| formula | space group | theory | remark | result |
|---|---|---|---|---|
| ZnGaAlTe2Se2 | P1, No. 1 | r2SCAN+rVV10 and r2SCAN | signs depend on the cell's orientation | piezoelectric constant d21 -0.1 pC/N; piezoelectric constant d22 0.2 pC/N; piezoelectric constant d23 0.2 pC/N; piezoelectric constant d24 -0.6 pC/N; piezoelectric constant d25 -1.7 pC/N; piezoelectric constant d26 0.6 pC/N |
| GdY7O12 | I2_12_12_1, No. 24 | r2SCAN and HSE06 | signs depend on the cell's orientation | piezoelectric constant d14 0.0 pC/N; piezoelectric constant d25 0.1 pC/N; piezoelectric constant d36 0.1 pC/N |
| Se2S | P21 | r2SCAN+rVV10 and r2SCAN | signs depend on the cell's orientation | piezoelectric constant d14 8.6 pC/N; piezoelectric constant d16 11.1 pC/N; piezoelectric constant d21 0.3 pC/N; piezoelectric constant d22 5.8 pC/N; piezoelectric constant d23 -0.4 pC/N; piezoelectric constant d25 9.0 pC/N |
| Mg2HgS3 | Fdd2 | r2SCAN meta-GGA | signs depend on the cell's orientation | piezoelectric constant d15 12.7 pC/N; piezoelectric constant d24 -13.2 pC/N; piezoelectric constant d31 6.5 pC/N; piezoelectric constant d32 -6.3 pC/N; piezoelectric constant d33 -0.1 pC/N |
| orthorhombic FeAlO3 | - | r2SCAN+U and HSE06 | signs depend on the cell's orientation | piezoelectric constant d15 -3.9 pC/N; piezoelectric constant d24 -1.8 pC/N; piezoelectric constant d31 0.2 pC/N; piezoelectric constant d32 1.6 pC/N; piezoelectric constant d33 -2.3 pC/N |
| Sr3CaMn2O8 | P4mm, No. 99 | r2SCAN+U and HSE06 | signs depend on the cell's orientation | piezoelectric constant d15 4.1 pC/N; piezoelectric constant d31 0.1 pC/N; piezoelectric constant d33 -1.0 pC/N |
| ScGeTaO6 | P42nm | r2SCAN meta-GGA | signs depend on the cell's orientation | piezoelectric constant d15 6.5 pC/N; piezoelectric constant d31 1.5 pC/N; piezoelectric constant d33 -0.4 pC/N |
| wurtsalt ZnZrN2 | - | r2SCAN meta-GGA | signs depend on the cell's orientation | piezoelectric constant d15 16.5 pC/N; piezoelectric constant d22 -8.2 pC/N; piezoelectric constant d31 0.4 pC/N; piezoelectric constant d33 -1.6 pC/N |
| Li3Nb4O12 | P1, No. 1 | r2SCAN and HSE06 | signs depend on the cell's orientation | piezoelectric constant d11 -12.3 pC/N; piezoelectric constant d12 10.4 pC/N; piezoelectric constant d13 0.3 pC/N; piezoelectric constant d14 -25.4 pC/N; piezoelectric constant d15 -38.3 pC/N; piezoelectric constant d16 -33.9 pC/N |
| KNdSiS4 | P2_1, No. 4 | r2SCAN+rVV10 and r2SCAN | signs depend on the cell's orientation | piezoelectric constant d14 -1.6 pC/N; piezoelectric constant d16 -3.4 pC/N; piezoelectric constant d21 0.4 pC/N; piezoelectric constant d22 11.2 pC/N; piezoelectric constant d23 -4.1 pC/N; piezoelectric constant d25 -1.5 pC/N |
| half-Heusler ZrIrSb | - | r2SCAN meta-GGA | signs depend on the cell's orientation | piezoelectric constant d14 -3.2 pC/N |
| chalcopyrite ZnGeN2 | - | r2SCAN meta-GGA | signs depend on the cell's orientation | piezoelectric constant d14 2.7 pC/N; piezoelectric constant d36 2.4 pC/N |
| tetragonal Y2Ge2O7 | - | r2SCAN meta-GGA | signs depend on the cell's orientation | piezoelectric constant d14 1.9 pC/N |
| BaAlSi4O3N5 | Cmc2_1, No. 36 | r2SCAN meta-GGA | signs depend on the cell's orientation | piezoelectric constant d15 -8.4 pC/N; piezoelectric constant d24 1.2 pC/N; piezoelectric constant d31 -0.6 pC/N; piezoelectric constant d32 -0.1 pC/N; piezoelectric constant d33 0.5 pC/N |
| GeO | Pmn2_1, No. 31 | r2SCAN+rVV10 and r2SCAN | signs depend on the cell's orientation | piezoelectric constant d15 10.9 pC/N; piezoelectric constant d24 -4.8 pC/N; piezoelectric constant d31 5.8 pC/N; piezoelectric constant d32 -1.1 pC/N; piezoelectric constant d33 -1.6 pC/N |
| YHSe | P-6m2, No. 187 | r2SCAN meta-GGA | signs depend on the cell's orientation | piezoelectric constant d22 2.3 pC/N |
| Fe(CO3)(O2) | P1, No. 1 | r2SCAN+U+rVV10 and HSE06 | signs depend on the cell's orientation | piezoelectric constant d11 6.7 pC/N; piezoelectric constant d12 -2.9 pC/N; piezoelectric constant d13 -3.3 pC/N; piezoelectric constant d14 -28.9 pC/N; piezoelectric constant d15 -1.2 pC/N; piezoelectric constant d16 25.2 pC/N |
| ZnMnAl4Se8 | C2, No. 5 | r2SCAN and HSE06 | signs depend on the cell's orientation | piezoelectric constant d14 -0.1 pC/N; piezoelectric constant d16 -2.4 pC/N; piezoelectric constant d21 -1.8 pC/N; piezoelectric constant d22 0.0 pC/N; piezoelectric constant d23 1.8 pC/N; piezoelectric constant d25 -1.2 pC/N |
| InSbSe | Cm, No. 8 | r2SCAN+rVV10 and r2SCAN | signs depend on the cell's orientation | piezoelectric constant d31 4.8 pC/N; piezoelectric constant d32 2.1 pC/N; piezoelectric constant d33 -23.5 pC/N; piezoelectric constant d35 -14.7 pC/N |
| Sr2Ga2SiO7 | P21 | r2SCAN meta-GGA | signs depend on the cell's orientation | piezoelectric constant d14 -0.1 pC/N; piezoelectric constant d16 -0.6 pC/N; piezoelectric constant d21 -0.5 pC/N; piezoelectric constant d22 -0.4 pC/N; piezoelectric constant d23 0.4 pC/N; piezoelectric constant d25 3.0 pC/N |
| CuGaSnSe4 | I-4, No. 82 | r2SCAN+rVV10 and r2SCAN | signs depend on the cell's orientation | piezoelectric constant d14 -4.2 pC/N; piezoelectric constant d15 3.5 pC/N; piezoelectric constant d31 1.6 pC/N; piezoelectric constant d36 -3.7 pC/N |
| ZnZrNb2O8 | P2 | r2SCAN meta-GGA | signs depend on the cell's orientation | piezoelectric constant d34 -25.3 pC/N; piezoelectric constant d36 -32.9 pC/N |
| Sr2B2S5 | P1 | r2SCAN+rVV10 and r2SCAN | signs depend on the cell's orientation | piezoelectric constant d21 -7.8 pC/N; piezoelectric constant d22 2.8 pC/N; piezoelectric constant d23 1.8 pC/N; piezoelectric constant d24 -6.1 pC/N; piezoelectric constant d25 -3.9 pC/N; piezoelectric constant d26 -3.4 pC/N |
| GeRuS | Pmn2_1, No. 31 | r2SCAN meta-GGA | signs depend on the cell's orientation | piezoelectric constant d15 2.1 pC/N; piezoelectric constant d24 3.5 pC/N; piezoelectric constant d31 1.0 pC/N; piezoelectric constant d32 0.6 pC/N; piezoelectric constant d33 2.2 pC/N |